KCrSn₂Cl₈ (potassium chromium tin chloride) in P1̄, No. 2 was studied in r²SCAN+U+rVV10, where its net spin moment equals 0.25 μ_B/atom.

Zn at the Ga position in Ga(IO₃)₃ in P6₃, No. 173 was studied in r²SCAN with HSE06 band edges (remark: further charges may be stable), where its (2+/3+) CTL above the VBM equals 0.47 eV, its (2+/3+) CTL below the CBM equals 4.44 eV, its (1−/0) CTL above the VBM equals 1.27 eV and its (1−/0) CTL below the CBM equals 3.64 eV.

Na at the Ba position in EuGe2-type BaSi₂ (11.1% Na-doped) was studied in AM05, where its density of states N(E) averaged over approximately E_F ± 0.4 eV equals 0.316 states/eV per atom.

ordered Ba₀.₅Sr₀.₅NiO₃ in P6̄m2, No. 187 was studied in r²SCAN+rVV10, where its theoretical E_g (direct) equals 1.75 eV.

L12 Pt3Ge in Pm-3m was studied in r²SCAN, where its ρ equals 17.95 g/cm³, its E_compound − E_competing phases equals 110 meV per atom, its cohesive energy (E_coh) equals 5.44 eV/atom and its density of states at the Fermi level equals 0.35 per eV per atom.

Within r²SCAN, intermetallic Sr₂CaPd₂Pt₇ in R3̄m, No. 166 is found to have a volume of 19.0 Å^3/atom.

Within r²SCAN+U, delafossite CuCoO₂ (remark: without LO-TO splitting) is found to have a maximum zone-center phonon frequency (no LO-TO splitting) of 741 cm^-1.

ZnInGaO₄ (zinc indium gallium oxide) in R3m, No. 160 (absolute temperature 600 K) was studied in r²SCAN, where its phonon frequency below which 50% of the heat is carried equals 63 cm^-1 and its phonon frequency below which 90% of the heat is carried equals 184 cm^-1.

Within derived from AMSET without the carriers' screening of phonons (r²SCAN's bands fitted to HSE06's, with spin-orbit coupling), and from the phonons' Boltzmann equation (r²SCAN+U), KTl₃Cu₄O₄ (potassium thallium copper oxide) in Cm, No. 8 (temperature: 300, bands: hse06, carriers: holes, doping: 19) is found to have a dimensionless figure of merit at room temperature, optimised over hole concentration, using the computed phonon thermal conductivity of 0.12.

ordered Sr₀.₅Ca₀.₅Co₂O₂ in I422, No. 97 was studied in r²SCAN, where its net spin moment equals 0.81 μ_B/atom.

Within DD-PBE0, NbVO₅ (niobium vanadium oxide) in P4/nmm, No. 129 is found to have a theoretical minimum direct energy gap of 3.188 eV.

Within r²SCAN, Ag2InGa2 in P63/mmc is found to have a N_4d(E_F) of Ag in states/(eV·Ag atom) of 0.053, a N_5s(E_F) of In in states/(eV·In atom) of 0.075, a N_5p(E_F) of In in states/(eV·In atom) of 0.34, a N_4s(E_F) of Ga in states/(eV·Ga atom) of 0.068 and a N_4p(E_F) of Ga in states/(eV·Ga atom) of 0.40.

Within PET-MAD-S 1.6 (machine-learned potential), ordered Sn₂.₅Si₀.₅C₂ in R3m, No. 160 (remark: doubtful: it includes the strain energy of another functional's geometry) is found to have a formation energy per atom of 0.72 eV/atom.

intermetallic AgAu₅Al₄ in Immm, No. 71 was studied in r²SCAN, where its N(E_F) equals 0.28 per eV per atom.

Ca2CuAu3Sn4 in P-4m2 was studied in r²SCAN, where its electron occupation of the 3d subshell per copper atom equals 9.8, its DOS-weighted average of E − E_F over occupied Cu 3d states equals -2.94 eV, its electron occupation of the 5d subshell per gold atom equals 9.7, its DOS-weighted average of E − E_F over occupied Au 5d states equals -5.16 eV, its electron occupation of the 5s subshell per tin atom equals 1.6 and its DOS-weighted average of E − E_F over occupied Sn 5s states equals -7.50 eV.

WO₃ (tungsten oxide) in P2₁2₁2₁, No. 19 was studied in r²SCAN, where its binding energy per atom relative to free atoms (SOC included) equals 6.33 eV/atom. When WO3 (P21/c) is measured, the cohesive energy is 2439.8 kJ/mol (enthalpy of atomisation at 298.15 K).

ordered BaLaCuSe₁.₅S₁.₅ in Pm, No. 6 (superlattice period 1 + 1) was studied in MS1, where its theoretical energy gap equals 1.07 eV.

Within r²SCAN, Ca₂Sc₂Si₂O in I4/mmm, No. 139 (absolute temperature 300 K) is found to have a median group velocity of heat-carrying phonons along the direction of lowest thermal conductivity of 2.7 km s⁻¹ and a median lifetime of heat-carrying phonons along the direction of lowest thermal conductivity of 18 ps.

ordered BaSe₁.₅S₀.₅ in P1, No. 1 was studied in r²SCAN and r²SCAN+rVV10 (remark: signs depend on the cell's orientation), where its r22^el equals 0.26 pm/V, its r31^el equals -0.30 pm/V, its r11^el equals -0.13 pm/V, its r12^el equals 0.14 pm/V, its r13^el equals 0.11 pm/V and its r63^el equals 0.00 pm/V.

Sn₂O₃ (tin oxide) in R3̄, No. 148 was studied in optB86b-vdW, where its layer exfoliation energy equals 15.3 meV/Å².

Within r²SCAN, GaB (gallium boride) in C2/m, No. 12 is found to have a formation energy per atom of 0.16 eV/atom.

Within r²SCAN, YLi5F8 in I-4m2 (on the lattice of LaLi5F8) is found to have a lowest zone-center optical phonon frequency (negative if imaginary) of -69.43 cm^-1.

Fe2TiGa in Fm-3m was studied in PBEsol+DMFT at 600 K with a fixed double counting, paramagnetic, where its DMFT spectral gap in the paramagnetic state equals 0.0 eV, its effective mass enhancement from dynamical mean-field theory equals 1.70, its DMFT Sommerfeld coefficient C_el/T per formula unit equals 22.9 mJ/(mol K²), its largest instantaneous local magnetic moment along one axis from DMFT equals 1.85 μ_B and its maximum persistent local magnetic moment along one axis in the paramagnetic state (DMFT) equals 0.59 μ_B.

Within PBEsol, intermetallic La₄CoAg₂ in C2/m, No. 12 is found to have a shortest Co nearest-neighbour distance of 2.551 angstrom and a longest center-to-vertex distance in the Co coordination polyhedron of 2.551 angstrom.

Within r²SCAN with HSE06 band edges, Ba vacancy in BaY4Si5O17 in P21/m is found to have a zero-phonon line for electron capture in charge state -1 of 4.59 eV, a reorganisation energy λ for electron capture by a centre of charge -1 of 1.36 eV, an average phonon energy for electron capture in charge state -1 of 74 meV, a lower limit of the Huang-Rhys parameter for electron capture at q = -1 of 18.4, a classical electron capture barrier for charge state -1 of 1.92 eV and an E_em (radiative e⁻ capture, initial charge -1) of 3.23 eV.

Within r²SCAN + spin-orbit coupling, electrons in Li2La2Ti3O10 in I4/mmm is found to have a peak relaxation-time-normalized power factor at room temperature with S at least 100 μV K⁻¹ in absolute value of 4.4 ×10¹⁰ W/(m K² s), a peak relaxation-time-normalized power factor at 600 K with S at least 100 μV K⁻¹ in absolute value of 9.1 ×10¹⁰ W/(m K² s) and a peak relaxation-time-normalized power factor at 900 K with S at least 100 μV K⁻¹ in absolute value of 22 ×10¹⁰ W/(m K² s).

Within HSE06, CaMnSi2O6 in C2/c is found to have a theoretical E_g (direct) of 4.86 eV, a ρ of 3.52 g/cm³ and an E_compound − E_competing phases of 10 meV per atom. As measured, CaMnSi2O6 (C2/c) has a density of 3.56 g/cm³ (johannsenite).

NaSCN·2H₂O in P1̄, No. 2 was studied in r²SCAN+rVV10, where its C44 equals 7.5 GPa, its C55 equals 6.0 GPa, its C66 equals 4.8 GPa, its C14 equals 0.4 GPa, its C15 equals -0.4 GPa and its C16 equals -0.8 GPa.

Within optB86b-vdW, ZnGePAs in R3m, No. 160 (under an applied pressure of 2 GPa) is found to have a theoretical energy gap of 0.00 eV.

A sheet of GeBiSbTe4 (+1.2% biaxial strain in its plane) was studied in PBEsol (remark: doubtful: the gap is so narrow that the bands may be inverted), where its orientationally averaged effective hole mass (harmonic average) equals 0.355 m_0.

ordered Mg₀.₂₅Cd₀.₇₅S₀.₇₅Se₀.₂₅ in Cm, No. 8 was studied in PBEsol, where its formation energy per atom equals -0.81 eV/atom.

Within r²SCAN+rVV10, Mg₂C₃ (magnesium carbide) in C2/m, No. 12 is found to have a theoretical minimum direct energy gap of 2.668 eV.